Simulation summary

Hf₂ZrTiPt₄S₁₆ (C2/m, No. 12) was studied in rev-vdW-DF2, where its cell volume (48 atoms) equals 962.7 Å³.
Al4SiC4 (P63mc) was studied in r²SCAN, where its cell volume equals 201.6 Å³ and its number of atoms in the cell equals 18.
Nb₅Te₂ (I4/mmm, No. 139) was studied in rev-vdW-DF2, where its unit cell volume equals 293.2 Å³ and its number of formula units Z equals 2.
ZnO (F-43m) was studied in CHGNet 0.3.0 (machine-learned potential), where its cell volume V (Z = 4) equals 99.24 Å³.
Within PBE+D4, Mg₃Zn₂O₅ (C2/m, No. 12) is found to have a unit cell volume of 196.2 Å³ and a number of formula units Z of 2.
nickel tellurite (R3̄, No. 148) was studied in r²SCAN+U, where its conventional cell volume (hexagonal axes) equals 455.7 Å³ and its number of formula units Z equals 6.
Within r²SCAN+rVV10, Cs4TlSbCl12 (P4/mmm) is found to have a unit cell volume of 548.1 Å³ and a number of atoms in the cell of 18.
FeAu(CN)₃ (P1̄, No. 2) was studied in r²SCAN, where its cell volume (Z = 2) equals 258.1 Å³ and its volume per atom equals 16.13 Å³.
Ca₄Ta₂O₉ (P2₁/c, No. 14) was studied in r²SCAN, where its conventional cell volume (60 atoms) equals 764.4 Å³.
Pb₇Sn₂ (P3̄1m, No. 162) was studied in r²SCAN, where its unit cell volume (Z = 1) equals 273.8 Å³.
Within r²SCANh, NaAc₃SnS₇ (P6₃, No. 173) is found to have a unit cell volume of 618.0 Å³ and a number of atoms in the cell of 24.
Within PBE, Ba3Ti3O10 (P4/mmm) is found to have a unit cell volume of 213.0 Å³, a number of atoms in the cell of 16 and a volume per atom of 13.31 Å³.
Within optB88-vdW, rhodium germanide (Pnma, No. 62) is found to have a conventional cell volume (8 atoms) of 124.6 Å³ and a volume per atom of 15.58 Å³.
LaAuGa (Imm2) was studied in r²SCAN, where its cell volume (12 atoms) equals 278.6 Å³.
Within HSE06, Zn₂CdHg₂Se₂Te₃ (Cm, No. 8) is found to have a conventional cell volume (20 atoms) of 605.1 Å³ and a volume per atom of 30.25 Å³.
Within PBEsol, tungsten phosphide (P6₃/mmc, No. 194) is found to have a unit cell volume (Z = 4) of 113.2 Å³.
Within r²SCAN, Ti₂NbVN₄ (Cmmm, No. 65) is found to have a unit cell volume (16 atoms) of 153.5 Å³.
Ni₂TlS₂ (I4/mmm, No. 139) was studied in PET-OMAD-S (machine-learned potential), where its conventional cell volume equals 172.9 Å³, its number of atoms in the cell equals 10 and its volume per atom equals 17.29 Å³.
CaYCu₂Ga (Imm2, No. 44) was studied in r²SCAN, where its unit cell volume equals 198.0 Å³ and its number of atoms in the cell equals 10.
YGe₂TaO₆ (Fm3̄m, No. 225) was studied in PET-OMAD-S (machine-learned potential), where its volume of the conventional unit cell equals 559.5 Å³ and its number of atoms in the cell equals 40.
Within r²SCAN, GaAl2P2As (Imm2) is found to have a unit-cell volume of 254.8 Å³ and a number of formula units Z of 2.
Within LDA, calcium zirconate (R3̄c, No. 167) is found to have a unit-cell volume (hexagonal axes, 30 atoms) of 380.7 Å³.
Within r²SCAN, Ni₂PtB (Cmcm, No. 63) is found to have a conventional cell volume of 167.0 Å³, a number of formula units Z of 4 and a volume per atom of 10.44 Å³.
Within r²SCAN, Ca2MnO4 (I4/mmm) is found to have a conventional cell volume of 160.3 Å³ and a number of formula units Z of 2.
Within r²SCAN, La3Cu3As4 (I-43d) is found to have a unit cell volume of 841.2 Å³ and a number of formula units Z of 4.
Sn₃Pb₅ (P4̄3m, No. 215) was studied in MS1, where its volume of the conventional unit cell (8 atoms) equals 311.0 Å³.
Within PBEsol, Cd₃Zn₄S₅Se₂ (R3m, No. 160) is found to have a cell volume (hexagonal axes, Z = 3) of 939.9 Å³ and a volume per atom of 22.38 Å³.
AgBS2 (I-42d) was studied in PBE, where its cell volume equals 261.2 Å³, its number of formula units Z equals 4 and its volume per atom equals 16.33 Å³.
MnFeCoNi5 (Pmm2) was studied in MACE-MPA-0 (machine-learned potential), where its volume of the unit cell equals 90.60 Å³ and its number of atoms in the cell equals 8.
Within r²SCAN+D4, Cs₃KLi₂P₂ (Pm, No. 6) is found to have a unit-cell volume of 267.3 Å³ and a number of atoms in the cell of 8.
Within MACE-MPA-0 (machine-learned potential), ordered Si₀.₅Ge₀.₅ (R3̄m, No. 166) is found to have a unit cell volume (hexagonal axes, 12 atoms) of 260.2 Å³.
Within PBEsol, tetragonal titanium hydride is found to have a volume of the unit cell (6 atoms) of 41.76 Å³.